DFT results

PaPu2Rb2Se6 in C2/m, monoclinic
functional: r²SCAN+rVV10
abs(m_spin) on Pa (SOC): 0.85 μ_B
abs(m_spin) on Pu (SOC): 4.65 μ_B

CaCe2Pb3Pt2Rh in Amm2, orthorhombic
functional: r2SCAN meta-GGA
abs(m_spin) on Ce (SOC): 0.87 μ_B

CmAg5 in F-43m, cubic
functional: r2SCAN meta-GGA
Cm spin moment magnitude (with SOC): 6.92 μ_B
total spin magnetic moment with spin-orbit coupling: 7.72 μB per formula unit

Am2O2Pb in I4/mmm, tetragonal
functional: r2SCAN meta-GGA
abs(m_spin) on Pb (SOC): 0.18 μ_B
abs(m_spin) on Am (SOC): 5.25 μ_B
total spin magnetic moment with spin-orbit coupling: 11.61 μB per formula unit

K3InPu2S6 in C2/m
functional: r²SCAN+rVV10
abs(m_spin) on Pu (SOC): 4.56 μ_B

Na4TlCu3F12 in Im-3
functional: r²SCAN+U
abs(m_spin) on Cu (SOC): 0.60 μ_B
total spin magnetic moment with spin-orbit coupling: 2.00 μB per formula unit

Na2MnU2(C2O4)6·4H2O in P-1, triclinic
functional: r²SCAN+U
abs(m_spin) on Mn (SOC): 4.29 μ_B
abs(m_spin) on U (SOC): 1.65 μ_B
total spin magnetic moment with spin-orbit coupling: 8.81 μB per formula unit

HgI6Ni2 in P-31m, trigonal
functional: r²SCAN+U+rVV10
abs(m_spin) on Ni (SOC): 1.53 μ_B